tetragonal RhCrGaO6 (space group #102); r2SCAN meta-GGA; magnetic moment per atom 0.00 Bohr magnetons per atom
orthorhombic AuCuNi5Ir (space group #71); SOGGA (remark: doubtful); magnetic moment per atom 0.18 Bohr magnetons per atom
monoclinic Pd2RhNi (space group #8); r2SCAN meta-GGA; magnetic moment per atom 0.67 Bohr magnetons per atom
rhombohedral MoLaN3 (space group #161); r2SCAN meta-GGA; magnetic moment per atom 0.00 Bohr magnetons per atom
hexagonal UAs (space group #194), starting prototype: NiAs; DFT (PBEsol); magnetic moment per atom 1.26 Bohr magnetons per atom
triclinic Sn4CrTi2 (space group #2); r2SCAN meta-GGA; magnetic moment per atom 0.01 Bohr magnetons per atom
cubic SnGaNi (space group #216); DFT (PBEsol); magnetic moment per atom 0.00 Bohr magnetons per atom
triclinic RhCuO3 (space group #2); r2SCAN+U+rVV10; magnetic moment per atom 0.00 Bohr magnetons per atom
tetragonal Co4Mn3Si (space group #139); r2SCAN+rVV10; magnetic moment per atom 1.63 Bohr magnetons per atom
monoclinic SrLi2K2F7 (space group #12); r2SCAN meta-GGA; magnetic moment per atom 0.08 Bohr magnetons per atom
VSI (space group C2/m); r2SCAN+rVV10 (remark: the magnetic order is undecided); magnetic moment per atom 0.67 Bohr magnetons per atom
RbNa2PuI6 (space group R3); r2SCAN+rVV10; magnetic moment per atom 0.50 Bohr magnetons per atom
rhombohedral Sn4Pd2Mn (space group #166); r2SCAN meta-GGA; magnetic moment per atom 0.00 Bohr magnetons per atom
tetragonal ordered MnFe2Si0.5Ge0.5 (space group #123); DFT (PBEsol); magnetic moment per atom 0.75 Bohr magnetons per atom
Fe2Co (space group P-3m1), +1.2% biaxial strain in the (0001) plane; DFT (PBEsol); magnetic moment per atom 2.28 Bohr magnetons per atom
rhombohedral MnLa2CaO6 (space group #148); r2SCAN+U; magnetic moment per atom 0.00 Bohr magnetons per atom